First-principles data

* RbMgNpTe3 [Cmcm, orthorhombic]: r²SCAN+rVV10 unsigned quadrupole coupling constant (QCC) of Mg 4.58 MHz, highest Mg NQR frequency 1.37 MHz
* SrAl2Sn2 [I4/mmm, tetragonal]: DFT-r2SCAN unsigned quadrupole coupling constant (QCC) of Al 7.87 MHz, highest Al NQR frequency 2.36 MHz, electric field gradient Vzz at Sn -14.7 ×10²¹ V/m², Sn-site field-gradient asymmetry parameter 0.00
* ZrNiIr2 [P4/mmm, tetragonal]: DFT-r2SCAN unsigned quadrupole coupling constant (QCC) of Ni 6.13 MHz, highest Ni NQR frequency 3.07 MHz
* BiMg30VO32 [P4/mmm, tetragonal]: r²SCAN+U unsigned quadrupole coupling constant (QCC) of V 1.94 MHz, highest V NQR frequency 0.416 MHz
* ZrCrZn11 [C2/m, monoclinic]: DFT-r2SCAN unsigned quadrupole coupling constant (QCC) of Cr 4.04 MHz, highest Cr NQR frequency 2.23 MHz
* Ni2CuZn3 [P4/mmm, tetragonal]: DFT-r2SCAN unsigned quadrupole coupling constant (QCC) of Cu 8.67 MHz, highest Cu NQR frequency 4.33 MHz
* V2MoMnB4 [Pmm2, orthorhombic]: DFT-r2SCAN unsigned quadrupole coupling constant (QCC) of Mn 19.4 MHz, highest Mn NQR frequency 5.42 MHz
* YZr2NiCu2Al3 [Amm2, orthorhombic]: DFT-r2SCAN unsigned quadrupole coupling constant (QCC) of Cu 11.2 MHz, highest Cu NQR frequency 5.96 MHz
* PdAu3Al [C2/m]: DFT-r2SCAN unsigned quadrupole coupling constant (QCC) of Al 6.26 MHz, highest Al NQR frequency 1.74 MHz
* CrGeTe4 [Imma, orthorhombic]: r²SCAN+rVV10 unsigned quadrupole coupling constant (QCC) of Ge 9.22 MHz, highest Ge NQR frequency 1.46 MHz
* La2CoGeO6 [R-3, rhombohedral]: r²SCAN+U unsigned quadrupole coupling constant (QCC) of Co 103 MHz, highest Co NQR frequency 22.1 MHz, electric field gradient Vzz at Ge 0.36 ×10²¹ V/m², Ge-site field-gradient asymmetry parameter 0.02, unsigned quadrupole coupling constant (QCC) of Ge 1.71 MHz, highest Ge NQR frequency 0.286 MHz
* Ni2S [C2/c, monoclinic]: DFT-r2SCAN unsigned quadrupole coupling constant (QCC) of S 1.93 MHz, highest S NQR frequency 1.03 MHz